Compound	Space group	Theory	Computed a_V (lowest direct gap) [eV]	Bulk modulus B [GPa]
orthorhombic BaAg2SiTe2S2	Fmm2	r2SCAN+rVV10	4.44	35.3